DFT results

crystal & symmetry & case & functional & remark & result \\
\hline
Y2Ni4CuSb3 & P-4m2 & - & r²SCAN & - & lightness in the CIE L*a*b* color space 70; redness (a*) 2; colour coordinate b* 2; chroma C* 3 \\
SmTi2Ir2 & I4/mmm & - & r²SCAN & - & ΔE$_{f}$ -0.90 eV atom⁻¹ \\
Ba$_{2}$Zn$_{2}$SiSn & P$\bar{6}$m2, no. 187 & - & optB88-vdW & - & density of states within about 0.4 eV of the Fermi energy 0.402 states/eV per atom \\
MgCdZnHgTe$_{4}$ & Pmm2, no. 25 & - & PBEsol+D3(BJ) & - & conduction-band effective mass 0.08 m_e \\
MoTi$_{4}$C$_{5}$ & I4/m, no. 87 & - & HSE12s & - & density of states within about 0.2 eV of the Fermi energy 0.235 states/eV per atom \\
CuMoO$_{4}$-III & - & (010)-plane biaxial strain: -1.5% & LDA & not the ground state & density of states within about 0.4 eV of the Fermi energy 0.381 states/eV per atom; highest spin magnetic moment among all atomic sites 0.000 μ_B \\
Ca4P2Se & Fd-3m & - & r2SCAN + spin-orbit coupling & - & thermopower of the undoped material at 900 K assuming DOS-proportional scattering -858 uV/K \\
HfO2 & - & C migration by the interstitial mechanism, polar orthorhombic, charge +4 & RPA+ on r2SCAN's orbitals & this method missed its lab check & migration energy along the [0 0 1] direction 0.81 eV \\
BaBeF4 & Pnma & - & r2SCAN + spin-orbit coupling & - & VB spin splitting 0.00 meV; α (VB spin splitting) 0.00 eV Å; conduction-electron spin splitting 0.00 meV; conduction band spin splitting parameter α$_{c}$ 0.00 eV Å \\
YbPdPtPb & P4/mmm, no. 123 & superlattice period 1 + 1 & PBEsol & - & C$_{44}$ 33.02 GPa; Poisson's ratio (Voigt–Reuss–Hill average) 0.345; polycrystalline longitudinal sound velocity 3.133 km/s; transverse sound velocity v$_{t}$ of the polycrystalline aggregate 1.524 km/s; Debye temperature from elastic constants 191.1 K \\
SrCuPuS$_{3}$ & Cmcm, no. 63 & - & r2SCAN shifted to the HSE06 gap & - & calculated absorption onset energy minus bandgap 0.29 eV; direct optical absorption onset E$_{onset}$ at 10 μm⁻¹ 1.88 eV; direct optical absorption coefficient α at λ = 589 nm 7.0 per μm; theoretical maximum power conversion efficiency of a 0.5 μm thick solar cell from direct absorption 24.9 % \\
Au3InSb2 & Cmcm & +1% uniaxial strain along [100] & CHGNet 0.3.0 (machine-learned potential) & - & cell volume per atom 23.9 Å³/atom \\
CaCdC$_{4}$N$_{4}$S$_{4}$ & C2, no. 5 & - & PET-MAD-S 1.6 (machine-learned potential) & - & compression modulus 11 GPa \\
orthorhombic GeAsSe(001) with a trigonal calcium metaantimonate (10$\bar{1}$2) overlayer & - & - & r2SCAN+rVV10 & - & interfacial work of separation 0.358 J m-2; minimum atom–atom distance between film and substrate 2.84 Å; interface dipole potential 1.06 eV \\
Mn$_{4}$Al$_{3}$ & C2/m, no. 12 & - & r²SCAN & - & density 4.94 g/cc; decomposition energy (negative if stable) 112 meV/atom; cohesive energy 3.56 eV atom⁻¹; density of states at the Fermi level 0.75 per eV per atom \\
Cs$_{4}$Pa$_{3}$Si$_{4}$O$_{17}$ & C2/m, no. 12 & - & r²SCAN & - & net spin moment μ$_{S}$ from a spin-orbit calculation 0.84 μB per formula unit \\
Pb$_{2}$Sn$_{2}$SeS$_{3}$ & I4/mmm, no. 139 & - & mTASK & doubtful: the gap is so narrow that the bands may be inverted & hole conductivity effective mass (directional harmonic mean) 0.050 m_e \\
KP$_{15}$ & P$\bar{1}$, no. 2 & - & r2SCAN+rVV10 & - & valence band DOS mass 4.8 m_e; effective valence band density of states (300 K) 2.6e+20 per cm³; energy separation between the two highest valence bands 0.05 eV \\
KLiSnSe$_{2}$ & C2/m, no. 12 & - & r2SCAN+rVV10 & - & valence band DOS mass 2.4 m_e; effective valence band density of states (300 K) 9.4e+19 per cm³; energy separation between the two highest valence bands 0.39 eV \\
ZrTi2Ga4 & I4/mmm & (100) surface, ending in 2 Ga over ZrTi2 & r²SCAN & - & surface energy σ 1.90 J m-2 \\
NaSr$_{2}$BiO & P4/mmm, no. 123 & - & r2SCAN shifted to the HSE06 gap + spin-orbit coupling & - & zero-frequency electronic refractive index 2.91; ε$_{∞}$ 8.48; refractive index at 589 nm 3.01; Δn (long-wavelength limit) 0.403; Δn at 589 nm 0.191; direct optical absorption onset E$_{onset}$ at 1 μm⁻¹ 0.58 eV \\
rocksalt MgO & - & neutral magnesium vacancy, Mg-rich conditions & r²SCAN & - & unrelaxed E$_{form}$ 9.92 eV; ΔM$_{net}$ 2 μ_B \\
AgAsSeO$_{6}$ & P312, no. 149 & hole carriers & r2SCAN + spin-orbit coupling & The undoped crystal's own electrons and holes change the coefficient by 10 μV/K or more up to 10¹⁸ per cm³ at 600 K and up to 10¹⁹ at 900 K, and the second set's often at heavier doping and lower temperature too. Those values, of which some even have their sign reversed, hang on the gap, and on giving electrons and holes the same relaxation time. r2SCAN usually makes a gap too narrow. HSE06 gives these bands a gap of 1.97 eV & Seebeck coefficient at 300 K and a carrier concentration of 1e+18 cm⁻³ 747 uV/K; Seebeck coefficient at 300 K and a carrier concentration of 1e+19 cm⁻³ 549 uV/K; Seebeck coefficient at 300 K and a carrier concentration of 1e+20 cm⁻³ 352 uV/K; Seebeck coefficient at 300 K and a carrier concentration of 1e+21 cm⁻³ 166 uV/K \\
Cs$_{2}$Pt & P$\bar{3}$m1, no. 164 & - & HSE06+D3 & - & calculated direct gap E$_{g}$^dir 2.24 eV; calculated band gap with SOC 1.72 eV; density 6.34 g/cc; decomposition energy (negative if stable) 144 meV/atom \\
GeSiC & P3m1, no. 156 & - & r2SCAN+SOC & - & cell volume per atom 14.0 Å³/atom \\
Ir$_{2}$Pt & I4/mmm, no. 139 & - & r²SCAN & - & Fermi-level DOS including spin-orbit effects 1.14 per eV per atom; cohesive energy with SOC 5.92 eV atom⁻¹ \\
Ba$_{3}$MoO$_{6}$ & P2$_{1}$/c, no. 14 & - & r2SCAN+U, of the electrons alone, at long wavelengths & - & optical anisotropy Δn 0.022; optical refractive index 2.104 \\
ZnSb2Te & R3m & - & r2SCAN+D3(BJ) & - & C$_{44}$ 17.08 GPa; Poisson's ratio (Voigt–Reuss–Hill average) 0.264 \\
rocksalt ScSe & Fm$\bar{3}$m, no. 225 & - & r²SCAN & - & calculated VBM–CBM gap 0.00 eV \\
Ca$_{3}$TeSe$_{2}$ & Immm, no. 71 & - & r2SCAN+rVV10 & - & mean net atomic charge of Ca from Bader analysis 1.49 e; mean net atomic charge of Te from Bader analysis -1.45 e; mean net atomic charge of Se from Bader analysis -1.51 e \\
Nb$_{2}$BN & Cmcm, no. 63 & - & r2SCAN with the coupling to phonons & - & electronic heat capacity coefficient calculated with r2SCAN, after any correction for spin-orbit interaction 4.22 mJ/(mol K²) \\
Ba$_{2}$SrBi$_{2}$ & Cmc2$_{1}$, no. 36 & evaluated at temperature T = 300 K & r2SCAN+rVV10 & - & lattice heat conductivity 0.59 W/m-K; phonon thermal conductivity of the isotopically pure crystal 0.59 W/m-K; κ$_{lat}$ (grain size 100 nm) 0.46 W/m-K; lattice heat diffusivity 0.66 mm²/s; volumetric heat capacity at constant volume 0.90 MJ/(m³ K); heat-capacity-weighted anharmonic linewidth (% of frequency) 3.2 \\